Q: What does isotropic Eliashberg theory in r2SCAN give for Ti2GaGe3 in Amm2?
A: The r2SCAN superconducting transition temperature from isotropic Eliashberg theory including any spin-orbit correction is 0.0 K.

Q: What does r2SCAN+U give for Sr2HoMoO6 in P2_1/c?
A: The upper limit of the phonon spectrum is 787 cm^-1, the mean phonon frequency is 296 cm^-1, the Debye temperature θD from the average phonon frequency is 568 K, the width of the largest phonon bandgap is 81 cm^-1, the E_ZPE is 55.1 meV atom⁻¹ and the heat capacity per unit mass at constant volume and 298 K is 0.385 J g⁻¹ K⁻¹.

Task: estimate the DFT (PBEsol) result for SrCaO2 in R-3m.
Answer: calculated lowest direct bandgap 3.497 eV

Task: estimate the r2SCAN meta-GGA result for Ge on Zr's site next to Mg on Zr's site in monoclinic ZrO2 in P21/c.
Answer: lowest calculated energy vs. the NN pair (charge -2, separation 4.56 Å) 0.19 eV

Task: estimate the N12 result for LaIrAl3 in I4mm.
Answer: lowest q = 0 optical phonon frequency ν_opt (minus sign if imaginary) 73.11 cm^-1

Task: estimate the r2SCAN meta-GGA result for Ca3Hf3TaN8 in R-3m.
Answer: total magnetic moment per atom 0.06 μ_B/atom

Task: estimate the SCAN result for CdSn2Se3 in I4/mmm.
Answer: cell volume per atom 26.0 Å3/atom

Q: What does SevenNet-0 (machine-learned potential) give for Y3Ni2ZnAl3 in P-62m (remark: without LO-TO splitting)?
A: The highest optical phonon frequency at Γ is 255 cm^-1.